DFT results

Compound  Space group  Functional  Result
Y8RhPt5  I-4  r²SCAN  elastic stiffness C16 -1.1 GPa
ScMnGe  P4/nmm, no. 129  r²SCAN  elastic stiffness C11 147 GPa; elastic stiffness C12 66.5 GPa; elastic stiffness C13 48.2 GPa; elastic stiffness C33 175 GPa; elastic stiffness C44 65.0 GPa; elastic stiffness C66 92.2 GPa
Zn3CrN4  Pmn21  r²SCAN  elastic stiffness C44 60.8 GPa; elastic stiffness C55 63.3 GPa; elastic stiffness C66 63.2 GPa
K₃MoO₃(PO₄)  C2/m, no. 12  r²SCAN  elastic stiffness C11 86.4 GPa; elastic stiffness C12 21.5 GPa; elastic stiffness C13 22.5 GPa; elastic stiffness C22 66.0 GPa; elastic stiffness C23 21.3 GPa; elastic stiffness C33 69.4 GPa